According to HSE06, Ba<sub>4</sub>AsSe<sub>2</sub>F (space group P2/m) has a V/N of 34.6 Å³/atom.
According to r2SCAN, Nb<sub>14</sub>VMo (space group P4/mmm) has a cohesive energy (E<sub>coh</sub>) of 6.28 eV/atom and a ρ of 8.51 g/cc.
According to r2SCAN, CaLa<sub>2</sub>Pd<sub>2</sub> (space group P4/mbm) has a Ca 3d partial density of states at the Fermi level per eV per Ca atom of 0.50, a La 5d partial density of states at the Fermi level per eV per La atom of 1.16, a La 4f partial density of states at the Fermi level per eV per La atom of 0.12 and a Pd 4d partial density of states at the Fermi level per eV per Pd atom of 0.10.
At the PET-OMAD-S (machine-learned potential) level, lithium molybdate (Li<sub>2</sub>MoO<sub>4</sub>) (space group Fd-3m) shows a bulk elastic modulus of 80 GPa.
At the HISS level, a nanosheet of In<sub>2</sub>PbF<sub>4</sub> shows an ionization potential of 5.92 eV.
According to r2SCAN, Sc3Rh2Pd (space group P4/mmm) has a bulk resistivity times mean free path along the axis where the product is largest of 18.1 ×10⁻¹⁶ Ω m².
At the r2SCAN+rVV10 level, silicon tetrafluoride (SiF<sub>4</sub>) (space group I-43m) shows a bulk/shear modulus ratio of 2.17, a speed of longitudinal sound waves of 2.86 km s⁻¹, a speed of sound (transverse waves) of 1.53 km s⁻¹, an average speed of sound of 1.71 km s⁻¹, a Debye temperature θ<sub>D</sub> of 209 K and a minimum lattice thermal conductivity of 0.56 W/m·K.
According to r2SCAN, Ba<sub>6</sub>PtAg (space group P-31c) has a first-neighbor distance r(Ba–Pt) of 3.15 angstrom and a first-neighbor distance r(Ba–Ag) of 3.38 angstrom.
According to r2SCAN+rVV10, a MgZnSn<sub>2</sub>As<sub>4</sub>(101) slab (space group I-4) (terminated by half a layer of As, with Zn, As and Sn beneath, from the bulk band edges) has a CBM depth below vacuum of 4.27 eV.
According to MS1, BaPd<sub>2</sub>P<sub>2</sub> (space group I4/mmm) has an average DOS within approximately ±0.2 eV of the Fermi level of 0.629 states/eV per atom.
According to HSE06, BaCa2WN4 (space group Pmn21) has an ε<sub>inf</sub> of 4.56, an index of refraction (n) of 2.14, an optical birefringence of 0.043, a sub-bandgap reflectance of 0.131 and an electronic contribution to the polarizability of 19.1 Å³ per formula unit.
At the r2SCAN level, Ti<sub>2</sub>Fe<sub>2</sub>Rh<sub>2</sub>GaAl (space group P-4m2) shows a bulk/shear modulus ratio of 1.67, a speed of longitudinal sound waves of 6.88 km s⁻¹, a speed of sound (transverse waves) of 3.97 km s⁻¹, an average speed of sound of 4.41 km s⁻¹, a Debye temperature θ<sub>D</sub> of 559 K and a minimum lattice thermal conductivity of 1.5 W/m·K.
According to r2SCAN, W<sub>3</sub>Mo (space group Immm) has a first-neighbor distance r(W–Mo) of 2.74 angstrom.
According to r2SCAN's bands fitted to HSE06's (with spin-orbit coupling), BeGeP2 (space group I-42d) has an E<sub>g</sub> used (HSE06+SOC) of 1.56 eV.
According to BEEF-vdW, the (100) surface of ZrTa2WC4 (space group I-4m2) (11.2 Å film) has an E<sub>vac</sub> − E<sub>F</sub> of 3.68 eV.
At the r2SCAN+rVV10 with HSE06's edges level, C11b molybdenum disilicide shows a r2SCAN+rVV10 n-type SBH with GaN(10−10) using band edges from HSE06 of 0.99 eV and a Schottky barrier E<sub>F</sub> − E<sub>V</sub> at the junction with GaN(10−10) (r2SCAN+rVV10, HSE06-corrected band edges) of 2.25 eV.